First-principles data

crystal & space group & theory & result \\
\hline
TiPt2Al & P4/mmm & HISS & unit cell volume (Z = 1) 58.08 Å³ \\
Hg2Mg3Se5 & I-4m2 & PBEsol & unit cell volume 544.1 Å³; number of atoms in the cell 20 \\
fluorite-type H2Nb & Fm-3m & r2SCAN & volume of the unit cell 94.01 Å³; number of formula units Z 4 \\
VAl & Cmcm & PET-MAD-S 1.6 (machine-learned potential) & volume of the conventional unit cell (8 atoms) 114.1 Å³; volume per atom 14.26 Å³ \\
CO2Zr2 & P21/m & r²SCAN+rVV10 & volume of the unit cell (Z = 16) 975.2 Å³ \\
ScFePd6 & P4/mmm & r2SCAN & volume of the conventional unit cell 120.3 Å³; number of atoms in the cell 8 \\
C3La2N12Na2 & C2/m & r2SCAN & cell volume V (38 atoms) 567.3 Å³ \\
BaO6SrTi2 & Amm2 & PBEsol & cell volume V (20 atoms) 246.4 Å³ \\
HfZrRh6 & P4/mmm & r2SCAN & unit-cell volume 120.7 Å³; number of formula units Z 1 \\
Cu4P2BrCl & I-4 & MACE-MPA-0 (machine-learned potential) & conventional cell volume (16 atoms) 327.6 Å³ \\
RbLi2VO4 & I-42m & PBEsol & volume of the conventional unit cell 211.0 Å³; number of atoms in the cell 16 \\
BiCY3 & P4/mbm & PBEsol & unit cell volume (Z = 2) 229.7 Å³ \\